Calculated properties

CdS5Zn4 in I-4m2 | GGA-PBEsol | conventional cell volume 405.2 Å³ | number of formula units Z 2 | volume per atom 20.26 Å³
PtClBr3 in Cc | r2SCAN+D3(BJ) | conventional cell volume (20 atoms) 539.8 Å³ | volume per atom 26.99 Å³
Ga4GeSe4 in I-4 | r2SCAN+rVV10 | conventional cell volume (Z = 2) 433.6 Å³ | volume per atom 24.09 Å³
CsNbS2 in P-6m2 | r²SCAN | conventional cell volume (4 atoms) 90.56 Å³ | volume per atom 22.64 Å³
molybdenum trifluoride in Pm-3m | AM05 | conventional cell volume (4 atoms) 67.97 Å³
TaW in Fd-3m | r²SCAN | conventional cell volume (Z = 8) 268.2 Å³
NbO(AsO4) in Pnma | r²SCAN | conventional cell volume (Z = 4) 443.0 Å³
Ag6Zn5Sn in P2/m | r²SCAN | conventional cell volume 198.2 Å³ | number of atoms in the cell 12
CoInSc2 in Cmmm | r²SCAN (remark: doubtful: it relaxed to a cell whose proportions differ from the given one's by over 8%) | conventional cell volume (Z = 2) 152.8 Å³
HfO6SnSr2 in Fm-3m | PET-OMat-S (machine-learned potential) | conventional cell volume (Z = 4) 560.8 Å³
Br3PSc2 in P4/mmm | LDA | conventional cell volume 141.9 Å³ | number of atoms in the cell 6 | volume per atom 23.65 Å³
Cl6K2NaSm in Fm-3m | SCAN+rVV10 | conventional cell volume 1176 Å³ | number of formula units Z 4 | volume per atom 29.39 Å³
Ag5Zn2 in P-1 | GGA-PBEsol | conventional cell volume (7 atoms) 111.2 Å³ | volume per atom 15.89 Å³
Ba2Hf3O9Sr in P4/mmm | rSCAN | conventional cell volume 212.8 Å³ | number of formula units Z 1
BiO4Os in Cmcm | r²SCAN | conventional cell volume (Z = 4) 316.3 Å³ | volume per atom 13.18 Å³
Ca2CuLiNi6O16 in P1 | r2SCAN+U | conventional cell volume (52 atoms) 613.6 Å³ | volume per atom 11.80 Å³
GePdPtSi in P21/m | GGA-PBEsol | conventional cell volume 122.8 Å³ | number of formula units Z 2
lanthanum copper oxytelluride in P4/nmm | SCAN | conventional cell volume (8 atoms) 161.4 Å³ | volume per atom 20.18 Å³
Ge2LaNiZn in P4/nmm | r²SCAN | conventional cell volume (Z = 2) 181.9 Å³
americium phosphide in Fm-3m | HSE | conventional cell volume 194.9 Å³ | number of atoms in the cell 8 | volume per atom 24.37 Å³
Pb4C3Ge in P3m1 | rVV10 | conventional cell volume (8 atoms) 182.9 Å³
La3MnSb in P4mm | SCAN | conventional cell volume (5 atoms) 141.2 Å³
AgW in Cmmm | EAM (force field) | conventional cell volume 68.07 Å³ | number of formula units Z 2
titanium difluoride in Fm-3m | GGA-PBEsol | conventional cell volume 132.5 Å³ | number of formula units Z 4 | volume per atom 11.04 Å³